{"formula": "chalcopyrite NaPN2", "sg": "I-42d", "case": "electron transport", "xc": "r2SCAN + spin-orbit coupling", "maximum S²σ/τ at 300 K [×10¹⁰ W/(m K² s)]": 4.2, "maximum S²σ/τ at 600 K [×10¹⁰ W/(m K² s)]": 11, "maximum S²σ/τ at 900 K [×10¹⁰ W/(m K² s)]": 22}
{"formula": "Y2Ti2O5S2", "sg": "I4/mmm", "case": "electrons", "xc": "r2SCAN + spin-orbit coupling", "remark": "The undoped crystal's own electrons and holes change the coefficient by 10 μV/K or more up to 10¹⁸ per cm³ at 900 K, and the second set's often at heavier doping and lower temperature too. Those values hang on the gap, and on giving electrons and holes the same relaxation time. r2SCAN usually makes a gap too narrow. HSE06 gives these bands a gap of 1.91 eV", "maximum S²σ/τ at 300 K [×10¹⁰ W/(m K² s)]": 9.7, "maximum S²σ/τ at 600 K [×10¹⁰ W/(m K² s)]": 19, "maximum S²σ/τ at 900 K [×10¹⁰ W/(m K² s)]": 27}
{"formula": "Y3AuO6", "sg": "P-1", "case": "electron transport", "xc": "HSE06 + spin-orbit coupling", "maximum S²σ/τ at 300 K [×10¹⁰ W/(m K² s)]": 9.5, "maximum S²σ/τ at 600 K [×10¹⁰ W/(m K² s)]": 17, "maximum S²σ/τ at 900 K [×10¹⁰ W/(m K² s)]": 22}
{"formula": "NaNbO2F2", "sg": "P21/c", "case": "hole carriers", "xc": "r2SCAN + spin-orbit coupling", "remark": "The holes are so heavy that they may hop rather than move in bands, which the calculation assumes", "maximum S²σ/τ at 300 K [×10¹⁰ W/(m K² s)]": 15, "maximum S²σ/τ at 600 K [×10¹⁰ W/(m K² s)]": 16, "maximum S²σ/τ at 900 K [×10¹⁰ W/(m K² s)]": 17}
{"formula": "BaAg2GeTe3S", "sg": "P1", "case": "electron transport", "xc": "r2SCAN + spin-orbit coupling", "remark": "The undoped crystal's own electrons and holes change the coefficient by 10 μV/K or more up to 10¹⁹ per cm³ at 600 K and up to 10¹⁹ at 900 K, and the second set's often at heavier doping and lower temperature too. Those values hang on the gap, and on giving electrons and holes the same relaxation time. r2SCAN usually makes a gap too narrow. HSE06 gives these bands a gap of 0.65 eV", "peak thermoelectric power factor per relaxation time at 300 K for a thermopower magnitude of 100 μV/K or more [×10¹⁰ W/(m K² s)]": 2.8, "peak thermoelectric power factor per relaxation time at 600 K for a thermopower magnitude of 100 μV/K or more [×10¹⁰ W/(m K² s)]": 7.6, "peak thermoelectric power factor per relaxation time at 900 K for a thermopower magnitude of 100 μV/K or more [×10¹⁰ W/(m K² s)]": 18}
{"formula": "CsAu3S2", "sg": "P-3m1", "case": "electrons", "xc": "r2SCAN + spin-orbit coupling", "maximum S²σ/τ at 300 K [×10¹⁰ W/(m K² s)]": 17, "maximum S²σ/τ at 600 K [×10¹⁰ W/(m K² s)]": 50, "maximum S²σ/τ at 900 K [×10¹⁰ W/(m K² s)]": 78}
{"formula": "silver chromate", "sg": "Fd-3m", "case": "hole carriers", "xc": "r2SCAN + spin-orbit coupling", "remark": "The undoped crystal's own electrons and holes change the coefficient by 10 μV/K or more up to 10¹⁸ per cm³ at 900 K, and the second set's often at heavier doping and lower temperature too. Those values hang on the gap, and on giving electrons and holes the same relaxation time. r2SCAN usually makes a gap too narrow. HSE06 gives these bands a gap of 2.42 eV", "maximum S²σ/τ at 300 K [×10¹⁰ W/(m K² s)]": 14, "maximum S²σ/τ at 600 K [×10¹⁰ W/(m K² s)]": 34, "maximum S²σ/τ at 900 K [×10¹⁰ W/(m K² s)]": 42}
{"formula": "Rb2LiAlBi2", "sg": "Ibam", "case": "electrons", "xc": "HSE06 + spin-orbit coupling", "peak thermoelectric power factor per relaxation time at 300 K for a thermopower magnitude of 100 μV/K or more [×10¹⁰ W/(m K² s)]": 20}
{"formula": "RbAu(SO4)2", "sg": "P-1", "case": "electron transport", "xc": "r2SCAN + spin-orbit coupling", "remark": "The electrons are so heavy that they may hop rather than move in bands, which the calculation assumes", "maximum S²σ/τ at 300 K [×10¹⁰ W/(m K² s)]": 4.6, "maximum S²σ/τ at 600 K [×10¹⁰ W/(m K² s)]": 3.1, "maximum S²σ/τ at 900 K [×10¹⁰ W/(m K² s)]": 2.2}
{"formula": "KLiO", "sg": "Cmce", "case": "hole carriers", "xc": "r2SCAN + spin-orbit coupling", "maximum S²σ/τ at 300 K [×10¹⁰ W/(m K² s)]": 33, "maximum S²σ/τ at 600 K [×10¹⁰ W/(m K² s)]": 47, "maximum S²σ/τ at 900 K [×10¹⁰ W/(m K² s)]": 48}
{"formula": "AgSnSeF", "sg": "P4/nmm", "case": "electron transport", "xc": "HSE06 + spin-orbit coupling", "maximum S²σ/τ at 300 K [×10¹⁰ W/(m K² s)]": 35, "maximum S²σ/τ at 600 K [×10¹⁰ W/(m K² s)]": 85, "maximum S²σ/τ at 900 K [×10¹⁰ W/(m K² s)]": 120}
{"formula": "ZnIn2SnP4", "sg": "I-42m", "case": "hole carriers", "xc": "HSE06 + spin-orbit coupling", "maximum S²σ/τ at 300 K [×10¹⁰ W/(m K² s)]": 13, "maximum S²σ/τ at 600 K [×10¹⁰ W/(m K² s)]": 41, "maximum S²σ/τ at 900 K [×10¹⁰ W/(m K² s)]": 74}
{"formula": "Cs(NH3)NH2", "sg": "Pnma", "case": "hole carriers", "xc": "r2SCAN + spin-orbit coupling", "remark": "The holes are so heavy that they may hop rather than move in bands, which the calculation assumes", "maximum S²σ/τ at 300 K [×10¹⁰ W/(m K² s)]": 12, "maximum S²σ/τ at 600 K [×10¹⁰ W/(m K² s)]": 13, "maximum S²σ/τ at 900 K [×10¹⁰ W/(m K² s)]": 11}
{"formula": "Ca2AlTaO6", "sg": "P21/c", "case": "holes", "xc": "HSE06 + spin-orbit coupling", "maximum S²σ/τ at 300 K [×10¹⁰ W/(m K² s)]": 26, "maximum S²σ/τ at 600 K [×10¹⁰ W/(m K² s)]": 40, "maximum S²σ/τ at 900 K [×10¹⁰ W/(m K² s)]": 44}
{"formula": "Ag2Zn2TeO6", "sg": "C2/m", "case": "hole carriers", "xc": "HSE06 + spin-orbit coupling", "maximum S²σ/τ at 300 K [×10¹⁰ W/(m K² s)]": 9.4, "maximum S²σ/τ at 600 K [×10¹⁰ W/(m K² s)]": 21, "maximum S²σ/τ at 900 K [×10¹⁰ W/(m K² s)]": 30}
{"formula": "Au2SnS3", "sg": "Cmc21", "case": "electron transport", "xc": "r2SCAN + spin-orbit coupling", "maximum S²σ/τ at 300 K [×10¹⁰ W/(m K² s)]": 12, "maximum S²σ/τ at 600 K [×10¹⁰ W/(m K² s)]": 27, "maximum S²σ/τ at 900 K [×10¹⁰ W/(m K² s)]": 34}